AgYP₂Se₆ (P3̄1c)
functional: r²SCAN+rVV10
field gradient Vzz (Ag): -1.61 ×10²¹ V/m²
field gradient's asymmetry (Ag): 0.00
field gradient Vzz (Y): -2.77 ×10²¹ V/m²
field gradient's asymmetry (Y): 0.00
field gradient Vzz (P): -0.037 ×10²¹ V/m²
field gradient's asymmetry (P): 0.00

Ni₄MgCe (F4̄3m)
functional: r2SCAN
field gradient Vzz (Ce): 0.00 ×10²¹ V/m²
field gradient Vzz (Mg): 0.00 ×10²¹ V/m²
field gradient Vzz (Ni): -3.82 ×10²¹ V/m²
field gradient's asymmetry (Ni): 0.00
quadrupole coupling size (Ni): 15.0 MHz
highest NQR line (Ni): 7.48 MHz

CoGa2GeO6 (C2/c)
functional: r²SCAN+U
field gradient Vzz (Co): 10.6 ×10²¹ V/m²
field gradient's asymmetry (Co): 0.45
quadrupole coupling size (Co): 107 MHz
highest NQR line (Co): 22.6 MHz
field gradient Vzz (Ga): -5.51 ×10²¹ V/m²
field gradient's asymmetry (Ga): 0.70

SnAgCaTe₃ (P2₁/m)
functional: r²SCAN+rVV10
field gradient Vzz (Sn): -6.23 ×10²¹ V/m²
field gradient's asymmetry (Sn): 0.24

Pm6CrSi2S14 (P1)
functional: r2SCAN
field gradient Vzz (Cr): -5.85 ×10²¹ V/m²
field gradient's asymmetry (Cr): 0.15
quadrupole coupling size (Cr): 21.2 MHz
highest NQR line (Cr): 10.7 MHz

Sc3Hf3MnSb2 (P-62m)
functional: r2SCAN
field gradient Vzz (Sc): -3.20 ×10²¹ V/m²
field gradient's asymmetry (Sc): 0.54
quadrupole coupling size (Sc): 17.0 MHz
highest NQR line (Sc): 3.54 MHz
field gradient Vzz (Hf): -5.94 ×10²¹ V/m²
field gradient's asymmetry (Hf): 0.59

ZrY₄Sb₅ (I4/m)
functional: r²SCAN+rVV10
field gradient Vzz (Y): 1.17 ×10²¹ V/m²
field gradient's asymmetry (Y): 0.35
field gradient Vzz (Zr): 3.58 ×10²¹ V/m²
field gradient's asymmetry (Zr): 0.00
quadrupole coupling size (Zr): 15.2 MHz
highest NQR line (Zr): 4.57 MHz

In₈Cu₄Ca (I4/mmm)
functional: r2SCAN
field gradient Vzz (Ca): 0.49 ×10²¹ V/m²
field gradient's asymmetry (Ca): 0.00
quadrupole coupling size (Ca): 0.482 MHz
highest NQR line (Ca): 0.103 MHz
field gradient Vzz (Cu): -1.27 ×10²¹ V/m²
field gradient's asymmetry (Cu): 0.32

VP₃O₉ (P2₁2₁2₁)
functional: r²SCAN+U
field gradient Vzz (V): -7.48 ×10²¹ V/m²
field gradient's asymmetry (V): 0.10
quadrupole coupling size (V): 9.41 MHz
highest NQR line (V): 2.01 MHz

SnFe₂CrC (C2/m)
functional: r2SCAN
field gradient Vzz (Cr): -7.84 ×10²¹ V/m²
field gradient's asymmetry (Cr): 0.14
quadrupole coupling size (Cr): 28.4 MHz
highest NQR line (Cr): 14.3 MHz
field gradient Vzz (Fe): -8.27 ×10²¹ V/m²
field gradient's asymmetry (Fe): 0.47

La₈Sb₃AsTe₄ (R3̄m)
functional: r²SCAN+rVV10
field gradient Vzz (Sb): 1.47 ×10²¹ V/m²
field gradient's asymmetry (Sb): 0.13
quadrupole coupling size (Sb): 19.2 MHz
highest NQR line (Sb): 5.75 MHz
field gradient Vzz (As): 1.01 ×10²¹ V/m²
field gradient's asymmetry (As): 0.00

Zr₃PdS₆ (R3̄)
functional: r2SCAN
field gradient Vzz (S): 3.98 ×10²¹ V/m²
field gradient's asymmetry (S): 0.37
quadrupole coupling size (S): 6.67 MHz
highest NQR line (S): 3.41 MHz